Ga2Rh2ZrHfMg2 (space group No. 42) by DFT (PBEsol) -> volume of the conventional unit cell 1094 Å³, number of atoms in the cell 64, volume per atom 17.10 Å³
Sn4Cu (space group No. 68) by PET-OMAD-S (machine-learned potential) -> cell volume (Z = 4) 465.5 Å³, volume per atom 23.27 Å³